Compound	Symmetry	Functional	Result	observed
CaO2	P6/mmm	GGA-PBE	mass per unit volume 3.34 g cm⁻³; energy relative to competing phases 716 meV per atom; cohesive energy per atom 3.97 eV/atom; density of states at the Fermi level 0.71 per eV per atom	CaO2 (I4/mmm): density 3.23 g/cm³
Li2HfN2	P42/nmc	r2SCAN meta-GGA	mass per unit volume 6.39 g cm⁻³; energy relative to competing phases 127 meV per atom; cohesive energy per atom 5.05 eV/atom	-
PbO	R-3	GGA-PBE	mass per unit volume 7.04 g cm⁻³; energy relative to competing phases 65 meV per atom; cohesive energy per atom 4.06 eV/atom	PbO (phase not stated): density 9.13 g/cm³, cohesive energy 661.5 kJ/mol (298 K)
Mo2ZrCN2	P3m1	r2SCAN meta-GGA	mass per unit volume 8.211 g cm⁻³; average nearest-neighbor distance 2.171 Å; cell parameter a 3.111 Å; lattice parameter c 7.798 Å; ⟨d_NN⟩ (Mo site, 6-fold coordination) 2.195 Å	-
AgBiF9	P1	r2SCAN meta-GGA	mass per unit volume 5.11 g cm⁻³; energy relative to competing phases 69 meV per atom; cohesive energy per atom 2.60 eV/atom	-
Ti6Mn7H3	R32	r2SCAN meta-GGA	mass per unit volume 5.60 g cm⁻³; cohesive energy per atom 3.80 eV/atom; density of states at the Fermi level 0.59 per eV per atom	-
CaMg2P2	P-3m1	GGA-PBE	mass per unit volume 2.30 g cm⁻³; energy relative to competing phases -145 meV per atom; cohesive energy per atom 3.36 eV/atom	-
L10 CoNi	-	r2SCAN meta-GGA	mass per unit volume 9.19 g cm⁻³; cohesive energy per atom 4.70 eV/atom; density of states at the Fermi level 0.62 per eV per atom	-
RuP4	P21/c	r2SCAN+rVV10	mass per unit volume 4.78 g cm⁻³; energy relative to competing phases 8 meV per atom; cohesive energy per atom 4.71 eV/atom	RuP4 (r (CdP4 type), P21/c): density 4.86 g/cm³ (298 K, X-ray density)
BaRhPt	P4122	GGA-PBE	mass per unit volume 11.46 g cm⁻³; energy relative to competing phases 38 meV per atom; cohesive energy per atom 4.88 eV/atom; density of states at the Fermi level 0.48 per eV per atom	-
Y3AlBr3	Pm-3m	r2SCAN+rVV10	mass per unit volume 4.52 g cm⁻³; energy relative to competing phases 43 meV per atom; cohesive energy per atom 4.39 eV/atom; density of states at the Fermi level 0.18 per eV per atom	-
Gd6C2O5	R-3m	r2SCAN meta-GGA	mass per unit volume 8.68 g cm⁻³; energy relative to competing phases 25 meV per atom; cohesive energy per atom 6.63 eV/atom; density of states at the Fermi level 0.03 per eV per atom	-